Computed values

compound & symmetry & functional & result \\
\hline
LiGaGeO4 & R3 & HSE06 & unit cell volume (hexagonal axes) 1578 Å³; number of atoms in the cell 126; volume per atom 12.52 Å³ \\
KPd₂AlO₆ & P-31m & r2SCAN+rVV10 & conventional cell volume (Z = 1) 145.9 Å³ \\
Fe3B7O13I & R3c & r²SCAN & unit-cell volume (hexagonal axes, 144 atoms) 1375 Å³; volume per atom 9.550 Å³ \\
CrS & C2/c & revPBE & conventional cell volume 127.4 Å³; number of formula units Z 4; volume per atom 15.92 Å³ \\